Computed values

When AgCu3O4 (P42/m) is calculated with r2SCAN+U, the volume of the conventional unit cell (Z = 2) is 174.4 Å³ and the volume per atom is 10.90 Å³. We ran HSE on SrTi2Nb2O6 (No. 123) and found that its volume of the conventional unit cell (11 atoms) is 132.7 Å³ and its volume per atom is 12.06 Å³. When Ti4CdAlC2 (No. 187) is calculated with GGA-PBE, the volume of the conventional unit cell (8 atoms) is 116.4 Å³. We ran GGA-PBEsol on IrMn (No. 123) and found that its volume of the conventional unit cell is 25.36 Å³ and its number of formula units Z is 1. We ran GGA-PBEsol on LaRh2InPb (No. 107) and found that its volume of the conventional unit cell (10 atoms) is 222.8 Å³. We ran HSE12s on CuGaTeS (No. 9) and found that its volume of the conventional unit cell is 368.8 Å³ and its number of formula units Z is 4. When Ni2ZrTiO6 (No. 146) is calculated with GGA-PBEsol, the volume of the conventional unit cell (hexagonal axes) is 312.2 Å³ and the number of formula units Z is 3. When CuZr (No. 8) is calculated with EAM (force field) (remark: doubtful: it relaxed to a cell whose proportions differ from the given one's by over 8%), the volume of the conventional unit cell is 291.0 Å³ and the number of formula units Z is 8. When SnGeSiS6 (Cc) is calculated with r²SCAN, the volume of the conventional unit cell is 884.4 Å³, the number of formula units Z is 4 and the volume per atom is 24.57 Å³. When FrCs2TaO4 (No. 121) is calculated with DFT-LDA, the volume of the conventional unit cell is 388.7 Å³ and the number of atoms in the cell is 16. When ScNi5 (No. 191) is calculated with PET-OMat-S (machine-learned potential), the volume of the conventional unit cell is 76.63 Å³, the number of formula units Z is 1 and the volume per atom is 12.77 Å³. We ran HSE on TmMn2Ge2 (No. 139) (remark: doubtful) and found that its volume of the conventional unit cell (Z = 2) is 187.9 Å³. When Mg2PbSn2S5 (No. 139) is calculated with GGA-PBE, the volume of the conventional unit cell (Z = 2) is 460.9 Å³. When Li3As (No. 225) is calculated with SevenNet-0 (machine-learned potential), the volume of the conventional unit cell is 229.3 Å³ and the number of formula units Z is 4. We ran DFT-LDA on Au2ZnSiTe4 (No. 82) and found that its volume of the conventional unit cell is 447.4 Å³, its number of formula units Z is 2 and its volume per atom is 27.96 Å³. When AcPd2Ge2 (No. 139) is calculated with GGA-PBEsol, the volume of the conventional unit cell is 199.1 Å³, the number of formula units Z is 2 and the volume per atom is 19.91 Å³. When C40 TiSi2 is calculated with PET-OMAD-S (machine-learned potential), the volume of the conventional unit cell is 124.1 Å³ and the number of formula units Z is 3. When C2N2S2 (No. 19) is calculated with rev-vdW-DF2, the volume of the conventional unit cell is 452.5 Å³ and the number of atoms in the cell is 24. We ran PET-OMat-S (machine-learned potential) on SnGeSi4 (No. 119) and found that its volume of the conventional unit cell is 278.1 Å³, its number of formula units Z is 2 and its volume per atom is 23.18 Å³. We ran PET-MAD-S 1.6+D3(BJ) (machine-learned potential) on W3MoS8 (Imm2) and found that its volume of the conventional unit cell is 429.5 Å³ and its number of atoms in the cell is 24. When Cs2LiInCl6 (No. 225) is calculated with PET-OMAD-S (machine-learned potential), the volume of the conventional unit cell is 1068 Å³, the number of formula units Z is 4 and the volume per atom is 26.70 Å³. When Na3Pa2ZrTe6 (C2/m) is calculated with r2SCAN+rVV10, the volume of the conventional unit cell is 724.3 Å³, the number of formula units Z is 2 and the volume per atom is 30.18 Å³. When Ta2NbAsP2 (No. 38) is calculated with r²SCAN, the volume of the conventional unit cell (Z = 2) is 196.6 Å³. When Ti2InAlC (No. 123) is calculated with rMS-RPBEl, the volume of the conventional unit cell is 74.85 Å³ and the number of atoms in the cell is 5.